DFT results

Task: estimate the r2SCAN with hybrid band edges result for amorphous Al0.9La0.1O1.5 on InGaAs2 (remark: a learned potential made the glass; this method failed its lab check).
Answer: electron barrier 2.907 eV and hole barrier 3.636 eV